First-principles data

With r2SCAN, we obtain for a neutral La vacancy in AuLa2Si2 (C2/m, No. 12) (lanthanum-rich environment) a defect formation enthalpy ΔH_f of 2.70 eV.
With HSE06, we obtain for Yb on Sc's site in amorphous Sc2O3 (mean over sites) (remark: this method failed its lab check; a learned potential made the glass; the carrier often lies away from the defect) a (+1/0) CTL above the VBM of 0.75 eV and a (+1/0) CTL below the CBM of 4.73 eV.
With r2SCAN + SOC, we obtain for Sn2TlCs2Br7 (I4/mmm, No. 139) a valence-band spin splitting of 0.00 meV, a valence-band spin-splitting strength α_v of 0.00 eV Å, a conduction-electron spin splitting of 0.00 meV and a linear spin-splitting coefficient of the conduction band of 0.00 eV Å.
With r2SCAN, we obtain for LaY2Rh2 (Cmcm) a reflectance at a wavelength of 450 nm of 50 %, a reflectance at a wavelength of 550 nm of 49 %, a reflectance at a wavelength of 633 nm of 51 % and a reflectance at a wavelength of 650 nm of 52 %.